First-principles data

At the r2SCAN+rVV10 level, CsHF (I4/mmm) shows a formation energy relative to the convex hull of 36 meV per atom, a cohesive energy E_c of 3.24 eV atom⁻¹ and a mass density of 3.83 g cm⁻³.
According to DFT (r2SCAN), CdGeN2 (Pna21) has a lattice vibrational free energy at 50 K of 71 meV per atom, a lattice vibrational free energy at 100 K of 69 meV per atom, a lattice vibrational free energy at 200 K of 59 meV per atom, a lattice vibrational free energy at 298 K of 42 meV per atom, a lattice vibrational free energy at 600 K of -46 meV per atom and a lattice vibrational free energy at 1000 K of -217 meV per atom.
At the DFT (r2SCAN) level, Mn5Ga2Al (I4/mmm) shows a G of 62 GPa.
At the DFT (r2SCAN) level, HfO2 covered by TiZn (remark: a learned potential made the glass; this method failed a lab check: effective work function on HfO₂) shows a metal gate effective work function of 3.70 eV.
At the DFT (r2SCAN) level, the tantalum vanadium carbide Ta2V2C3 (C2/m) shows a volume of 11.3 Å^3/atom.
At the DFT (r2SCAN) level, Na3SbS4 (I-43m) shows a conduction-band density-of-states effective mass of 0.99 m_e, a conduction band effective density of states N_c at 300 K of 2.5e+19 cm^-3, an energy difference between the first and second conduction bands of 1.84 eV, a hole effective mass of 1.6 m_e, a hole DOS effective mass of 3.1 m_e and an effective density of states for holes at T = 300 K of 1.3e+20 cm^-3.
According to DFT (r2SCAN), the cadmium mercury zinc selenide CdHgZnSe3 (P3m1) has a minimum optical phonon frequency ω_min at the Γ point (imaginary modes negative) of 22.19 cm⁻¹, an isotropic average of the lattice thermal conductivity tensor at 300 K of 1.350 W/m-K, a lattice thermal conductivity κ_⊥ (normal to c) at 300 K of 1.501 W/m-K, a c-axis κ_lat at 300 K of 1.046 W/m-K and an average κ_L at 300 K (isotopically pure) of 1.361 W/m-K.
According to DFT (r2SCAN), Gd5Lu3O12 (I212121) has a ⟨q_Bader⟩(Gd) of 2.12 e, a ⟨q_Bader⟩(Lu) of 2.19 e and a ⟨q_Bader⟩(O) of -1.43 e.